r²SCAN-L gives BAl$_2$N$_2$As in P3m1, #156 a m$_e$* of 0.29 m_e.